First-principles data

r2SCAN+U gives BiCrSbO6 in P42nm (at 600 K) a phononic part of the thermal conductivity of 4.1 W/mK, an isotopically pure κph of 4.1 W/mK, a phonon thermal conductivity κph in grains of size 100 nm of 3.1 W/mK, a lattice thermal diffusivity αL of 1.3 mm²/s, a volumetric heat capacity at constant volume of 3.16 MJ/(m³ K) and a mode-heat-capacity-weighted average anharmonic linewidth as a percentage of frequency of 3.3.